Calculated properties

| crystal | space group | method | E above hull [meV atom⁻¹] | crystal binding energy relative to isolated atoms [eV atom⁻¹] | theoretical density [g/cm3] |
|---|---|---|---|---|---|
| AgBO<sub>2</sub> | Cc | r2SCAN | 63 | 5.31 | 4.38 |